First-principles data

With vdW-DF-cx, we obtain for boron nitride (BN) (P-6m2, #187) (+1% uniaxial deformation along [0001]) a frequency of the lowest Γ-point optical mode (negative values denote imaginary frequencies) of 66.04 cm⁻¹.

Calculations on K₂CuO₂ (I4/mmm, #139) with DFT-PBEsol yield a polycrystalline shear wave velocity of 2.255 km/s and an elastic Debye temperature θD of 279.7 K.